Simulation summary

Task: estimate the GGA-PBEsol result for AuCu3 [P63/mmc] (in the PdCu3 lattice).
Answer: ρ(300 K) 3 μΩ-cm
In the lab, unstrained AuCu3 (Pm-3m) shows a resistivity of 4.6 μΩ cm (ordered, slow cooled from 400 C, before irradiation).

Q: What does r²SCAN give for As2BaO6 [C2/c] (T = 300 K)?
A: The ω at 50% κ_ph accumulation (100 nm grains) is 70 cm⁻¹ and the ω at 90% κ_ph accumulation (100 nm grains) is 356 cm⁻¹.

Q: What does r2SCAN+rVV10 give for Cs2AgGaCl6 [Fm-3m]?
A: The density of states effective mass for electrons is 0.29 m0, the N_C (300 K) is 4e+18 cm^-3, the CB1–CB2 separation is 4.39 eV, the effective mass of a hole (m*_h) is 0.88 m0, the hole density-of-states effective mass is 5.4 m0 and the N_V (300 K) is 3.2e+20 cm^-3.

Task: estimate the SevenNet-0 (machine-learned potential) result for AlNbO6Pb2 [Fm-3m].
Answer: softest optical mode frequency at q = 0 (negative if unstable) -55.92 cm⁻¹

Q: What does PET-MAD-S 1.6 (machine-learned potential) give for Ga5AlN2Sb4 [C2]?
A: The atomic volume is 21 Å^3/atom.

Task: estimate the r²SCAN result for a (40-1)-oriented Cr2FeS4 surface [C2/m] (S termination above Cr).
Answer: perpendicular relaxation of the outermost sulfur atoms away from the slab's central plane -0.05 Å

Q: What does r2SCAN + spin-orbit coupling give for hexagonal diamond Si [P63/mmc] (remark: The undoped crystal's own electrons and holes change the coefficient by 10 μV/K or more up to 10¹⁸ per cm³ at 600 K and up to 10¹⁹ at 900 K, and the second set's often at heavier doping and lower temperature too. Those values, of which some even have their sign reversed, hang on the gap, and on giving electrons and holes the same relaxation time. r2SCAN usually makes a gap too narrow. HSE06 gives these bands a gap of 0.95 eV)?
A: The a-axis Seebeck coefficient α_a (undoped, T = 300 K) is -405 μV/K, the a-axis Seebeck coefficient α_a (undoped, T = 600 K) is -255 μV/K, the a-axis Seebeck coefficient α_a (undoped, T = 900 K) is -208 μV/K, the S_c (undoped, 300 K) is 368 μV/K, the S_c (undoped, 600 K) is 214 μV/K and the S_c (undoped, 900 K) is 143 μV/K.

Q: What does r²SCAN give for a ZrOs contact to ZnO(000-1)?
A: The specific interface energy γ_i is -1.22 J m⁻².

Q: What does HSE give for the (110) surface of AuNiSb [F-43m] (10.6 Å film)?
A: The calculated bandgap energy is 0.0 eV.

Task: estimate the r2SCAN+rVV10 result for BrCl7Sc3 [Cm].
Answer: saturation magnetisation μ_0M_s 0.042 T and degree of spin polarisation at the Fermi energy 100 %

Task: estimate the revTPSS result for ordered Si0.5Ge0.5 [P3m1].
Answer: directional harmonic mean hole mass ⟨1/m_h*⟩⁻¹ 0.169 m0

Task: estimate the r2SCAN+rVV10 result for FeS2(100) on a K3AuO(100) substrate.
Answer: work of separation W_sep 0.50 J m⁻², shortest distance across the interface 2.63 Å and interfacial dipole 1.64 eV

Q: What does r2SCAN+rVV10 give for recoil-free γ-ray resonance absorption by antimony-121 in Sb2SiTe4 [R-3m]?
A: The Sb IS vs. InSb is -5.88 mm/s.

Task: estimate the r²SCAN result for Al2MgO6Te [C2/c].
Answer: mean Bader atomic volume of magnesium 4.8 Å^3, mean Bader atomic volume of aluminum 3.6 Å^3, mean Bader atomic volume of tellurium 14.5 Å^3 and mean Bader atomic volume of oxygen 14.8 Å^3

Task: estimate the r²SCAN result for Si5Sr3Tm2 [P21/m].
Answer: volumetric mass density 5.03 g/cc, decomposition energy ΔE_d (compound minus competing phases) 40 meV atom⁻¹ and density of states at the Fermi level 0.35 per eV per atom

Task: estimate the r2SCAN+U result for CrF6MgRb [Imma].
Answer: energy above the convex hull 0.0 meV atom⁻¹ and volumetric mass density 3.44 g/cc

Task: estimate the r²SCAN result for AlAsHf4 [I422].
Answer: K_0 135 GPa

Q: What does MACE-MPA-0 (machine-learned potential) give for GeO6SnSr2 [C2/m] (remark: without LO-TO splitting)?
A: The highest optical phonon frequency at Γ is 723 cm⁻¹.

Q: What does r²SCAN give for GeLi6Sb6SnTe14 [R3]?
A: The atomic volume is 29 Å^3/atom.

Q: What does r²SCAN give for CuLuS3Sr [Cmcm]?
A: The elastic constant C44 is 3.2 GPa, the elastic constant C55 is 39.4 GPa and the elastic constant C66 is 49.1 GPa.

Task: estimate the r²SCAN result for AgCaF6K2 [P4/mmm].
Answer: average silver spin moment with its induced spin polarisation included 0.95 μB

Task: estimate the r²SCAN result for AlLi2MgPd4 [R-3m].
Answer: Al-site field-gradient asymmetry parameter 0.00, absolute value of the nuclear quadrupole coupling constant of aluminum 0.990 MHz and highest zero-field quadrupole resonance frequency of the Al nuclei 0.297 MHz

Q: What does linear response in r2SCAN give for Al3Pd2Y [P6/mmm]?
A: The EPC constant λ is 0.41.

Task: estimate the HSE result for CsF6Os [R-3m] (+0.5% [1-100] uniaxial strain).
Answer: magnetization M 0.4 μB/atom

Q: What does HSE give for Al8La7O24Y [Pm-3m]?
A: The calculated band gap including spin-orbit coupling is 4.78 eV.

Task: estimate the HSE result for a vacant fluorine site (VF) in F5KLiY [P21/c] (on the 4e position, fractional coordinates 0.04, 0.51, 0.82).
Answer: transition level ε(+/0) measured from the VBM 7.56 eV, transition level ε(+/0) measured down from the CBM 2.00 eV, transition level ε(0/-) measured from the VBM 8.76 eV and transition level ε(0/-) measured down from the CBM 0.81 eV

Task: estimate the r²SCAN result for Cu3Ga4Zr2 [Cmce].
Answer: formation energy per atom -0.4 eV atom⁻¹

Task: estimate the r2SCAN+rVV10 result for C5H12Br3Cu2N [P-1].
Answer: V_zz(N) -1.14 ×10²¹ V/m², N-site field-gradient asymmetry parameter 0.90, absolute value of the nuclear quadrupole coupling constant of nitrogen 0.562 MHz and highest zero-field quadrupole resonance frequency of the N nuclei 0.548 MHz

Q: What does r²SCAN give for LaW2N3 [Cmmm]?
A: The magnetization M is 0.0 μB/atom.

Task: estimate the r²SCAN result for Cs3O16P3Re4 [P-43m].
Answer: formation energy per atom -2.0 eV atom⁻¹

Task: estimate the r²SCAN result for a neutral vacant silicon site (VSi) in C54 Si2Ti [Fddd] (silicon chemical potential at its upper limit).
Answer: defect formation energy without geometry optimisation 2.58 eV and ΔM_net 0.0 μB

Q: What does r²SCAN give for InSc3Se [P21/m]?
A: The elastic constant C11 is 126 GPa, the elastic constant C12 is 61.4 GPa, the elastic constant C13 is 45.6 GPa, the elastic constant C22 is 88.4 GPa, the elastic constant C23 is 58.6 GPa and the elastic constant C33 is 115 GPa.